crystal, symmetry, functional, result
CeKCs2F6, Fm-3m, r2SCAN+U, bulk elastic modulus 32 GPa
PuCsHBr6, P1, r2SCAN+rVV10, conduction-band effective mass 27.00 m₀
NpCu2Li2S4, C2/m, HSE06, calculated band-gap energy 1.70 eV
BaCa3SiN4, I41/a, Boltzmann equation in r2SCAN, "Wigner coherence term as a fraction of the total lattice thermal conductivity at room temperature (r2SCAN, Boltzmann transport) 61.87 %; anisotropy factor κ_lat(max)/κ_lat(min) at room temperature from the BTE with the r2SCAN meta-GGA 1.03; lowest directional κ_L at room temperature (r2SCAN) 0.97 W/mK; mean ratio of phonon line width to phonon frequency at room temperature (DFT-BTE, r2SCAN) 3.21 %; r2SCAN BTE lattice thermal conductivity at room temperature, averaged over x, y and z 0.98 W/mK"
CuZn (110)–monolayer PtSe2 interface, -, r2SCAN+rVV10, rigid work of separation 0.873 J/m2; interfacial separation d_int 2.41 Å; work function Φ of the contact 4.80 eV; shift of the vacuum level caused by the 2D overlayer 0.0654 eV
SnPO3F, P21/c, r2SCAN+rVV10, phonon free energy at 50 K 81 meV per atom; phonon free energy at 100 K 78 meV per atom; phonon free energy at 200 K 66 meV per atom; phonon free energy at 298 K 47 meV per atom; phonon free energy at 600 K -44 meV per atom; phonon free energy at 1000 K -217 meV per atom
MnWF6, R-3, HSE06, high-frequency dielectric constant ε_∞ 2.34; refractive index 1.53; linear birefringence 0.025; below-gap reflectance 0.044; α_e 8.47 Å³ per formula unit
Ga7IrBa2, P-4m2, r2SCAN, hyperbolic bandwidth 0.00 eV; mean imaginary part of the interband dielectric function from 800 to 2500 nm 37